Simulation summary

| Compound | Space group | Case | Functional | Remark | Result |
|---|---|---|---|---|---|
| IrMoNbHf | F-43m | - | r2SCAN meta-GGA | metallic, and in good metals electrons carry most of the heat | bulk over shear modulus 2.12; longitudinal sound speed 5.20 km/s; transverse sound speed 2.80 km/s; mean sound speed 3.12 km/s; Debye temperature 363 K; minimum lattice thermal conductivity 0.91 W/(m K) |
| Zn2Pd2La3Ge4 | Immm | - | r2SCAN meta-GGA | - | states at the Fermi level 0.43 per eV per atom |
| PbNaK2F8 | P2/m | - | r2SCAN meta-GGA | - | net spin moment (with spin-orbit coupling) 1.00 μB per formula unit |
| V2LuO6 | P-1 | - | r2SCAN+U shifted to the HSE06 gap | - | refractive index at 589 nm (at 37° from b) 2.26; refractive index at 589 nm (at 36° from c) 2.51; refractive index at 589 nm (at 55° from c) 2.56 |
| MoNa2CsF6 | P2_1/c | - | r2SCAN+U | - | calculated least direct gap 3.91 eV |
| PdCs3H7 | P4/mbm | - | r2SCAN meta-GGA | - | energy above hull 3 meV/atom; cohesive energy 2.33 eV/atom; density 3.87 g/cm³ |
| orpiment (As2S3) | - | V_As, 4e site, x = 0.38, y = 0.18, z = 0.01, in the growth limit that most favours the defect | r2SCAN+rVV10 with HSE06 band edges | - | formation energy with Fermi level at valence band top (charge +1) 0.03 eV; formation energy with Fermi level at valence band top (charge 0) 1.10 eV; formation energy with Fermi level at valence band top (charge -1) 2.46 eV; formation energy with Fermi level at valence band top (charge -3) 6.81 eV |
| V2Ac3N6 | I4/mmm | - | r2SCAN meta-GGA | - | interband ε2 (3 eV) 10; interband ε2 (5 eV) 5.8 |
| Zr2YF11 | Ibam | - | r2SCAN meta-GGA | - | vibrational free energy (50 K) 52 meV/atom; vibrational free energy (100 K) 50 meV/atom; vibrational free energy (200 K) 38 meV/atom; vibrational free energy (298 K) 17 meV/atom; vibrational free energy (600 K) -85 meV/atom; vibrational free energy (1000 K) -279 meV/atom |
| Ni3MnTi2Sb3 | Amm2 | - | r2SCAN meta-GGA | - | density 7.85 g/cm³; energy above competing phases 213 meV/atom; cohesive energy 4.14 eV/atom; states at Fermi level 0.56 per eV per atom |
| Cu3Pt4Sb | I4/mmm | - | r2SCAN meta-GGA | - | permittivity at 633 nm (ε1) -2.7; permittivity at 633 nm (ε2) 21 |
| PbSi2 | P2/m | keeping the SnSi2 lattice | HSE06 hybrid DFT | - | density of states within about 0.4 eV of the Fermi level 0.080 states/eV per atom |